DFT results

At the r²SCAN+rVV10 level, the potassium dysprosium protactinium sulfide K2Dy2PaS6 (space group C2/m) (remark: 4f levels left out) shows a ΔE_hull of 26 meV per atom, a crystallographic density Dx of 4.45 g/cm³, a net magnetic moment excluding 4f moments of 1 μB per formula unit and an E_form (SOC) of -2.092 eV per atom. At the r2SCAN meta-GGA level, SrPdAs (space group P63/mmc) shows a max. phonon frequency of 222 cm-1, a first moment of the normalized phonon density of states of 119 cm-1, a Debye temperature from the mean phonon frequency of 229 K, a maximum phonon gap width Δω_max of 52 cm-1, a zero-point vibrational energy (ZPVE) of 22.2 meV per atom and an isochoric specific heat capacity (298 K) of 0.269 J/g·K.